First-principles data

1. 2H-MoSe2 [P63/mmc], Se vacancy: HSE06 zero phonon line (hole capture at charge -1) 0.83 eV, relaxation energy (hole capture at charge -1) 0.08 eV, emission peak if radiative (hole capture at charge -1) 0.75 eV, emission width at 300 K (hole capture at charge -1) 0.15 eV